Calculated properties

According to r2SCAN, ordered CuAlSe1.5S0.5 in C2 has a maximum thickness-shear electromechanical coupling coefficient k² of 0.2 %, a maximum clamped-film piezoelectric constant e_31,f of 0.08 C/m² and a highest figure of merit for piezoelectric energy harvesting of 0.1 GPa. According to r2SCAN, Ti3TaC4 in Pm-3m has a root-mean-square band velocity at E_F of 7.15 10⁵ m/s, a plasma frequency along the a axis of 5.22 eV, an ω_p (E ∥ b) of 5.22 eV and a c-axis plasma frequency of 5.22 eV. At the r2SCAN level, Sr2Ru3O8 in C2/m shows a compression modulus of 127 GPa. At the LDA level, Ta3Ge4Si2 in C222 shows a density of states within about 0.2 eV of the Fermi energy of 0.348 states/eV per atom.